Computed values

hexagonal Nb2GaB (space group P6_3/mmc); r²SCAN; imaginary part of the interband dielectric function at 3 eV 19; imaginary part of the interband dielectric function at 5 eV 11
rhombohedral UCdO4, +3% biaxial strain in the (0001) plane; r²SCAN (remark: without LO-TO splitting); highest optical phonon frequency at Γ 675 cm-1
tetragonal Be2Am2SiO7 (space group P-42_1m); r2SCAN shifted to the HSE06 gap; energy at which direct absorption first reaches 1 per micrometre 3.29 eV; calculated optical absorption onset relative to Eg 0.04 eV; energy at which direct absorption first reaches 10 per micrometre 3.35 eV; direct optical absorption coefficient α at λ = 589 nm 0.00 per μm; ideal solar conversion efficiency of a 0.5 micron thick PV cell without phonon-assisted absorption 2.2 %
trigonal CsMnInCl6(11-20) surface (space group P312), 13.1 Å film; r²SCAN; surface electron affinity χ 3.83 eV
orthorhombic La2Co2Sn (space group Cmmm); r²SCAN; ħω_p 2.78 eV; RMS Fermi velocity 3.34 ×10⁵ m/s; resistivity–mean free path product (ρλ) 23.1 ×10⁻¹⁶ Ω m²; ħω_p,min 1.87 eV; largest intraband plasma frequency 3.53 eV; ρλ along the most favorable axis 15.9 ×10⁻¹⁶ Ω m²
triclinic KAsClF3 (space group P-1); r²SCAN; splitting of the top two valence bands 0.10 eV
tetragonal LiV4Ru5 (space group P4/mmm); r²SCAN; N(EF) 0.64 per eV per atom
orthorhombic LiZn(CO3)(OH) (space group Pmn2_1); r²SCAN; Zn NQCC (absolute value) 9.40 MHz; Zn NQR frequency ν_NQR (highest line) 2.70 MHz; principal EFG component Vzz at the H site 3.52 ×10²¹ V/m²; H-site field-gradient asymmetry parameter 0.03; H NQCC (absolute value) 0.243 MHz; H NQR frequency ν_NQR (highest line) 0.184 MHz
orthorhombic Sc3Mg2Hf2 (space group Cmmm); r²SCAN; B0 61 GPa
Ta5Ga3 (space group I4/mcm), (411) surface; r²SCAN; work function Φ 4.29 eV
orthorhombic DyFeO3 (space group Pnma), at 600 K; r2SCAN+U; median heat-carrier MFP 21 nm; median heat-carrier speed 2.9 km s⁻¹; median relaxation time of heat-carrying phonons 6.5 ps
orthorhombic Sr3Al2SnSi (space group Imm2); r²SCAN; colour parameter L* 72; CIE a* -1; color parameter b* -1; C*ab 2
orthorhombic ScAlSe3 (space group Ama2); r2SCAN+rVV10; calculated direct band gap 1.82 eV
monoclinic BaIn2O4 (space group P2_1/m); r²SCAN; average distance from Ba to its 7 nearest neighbors 2.783 angstrom
cubic GaN(110)/CaB2O4(101) junction; r2SCAN+rVV10 with HSE06 band edges; valence-band offset (GaN minus CaB2O4) 2.26 eV; conduction-band offset (GaN minus CaB2O4) -1.95 eV
tetragonal Pd3Au (space group I4/mmm); optB88-vdW (remark: doubtful); density of electronic states g(E) within roughly 0.2 eV on either side of the Fermi level 1.669 states/eV per atom; average Fermi velocity 2.281 10⁵ m/s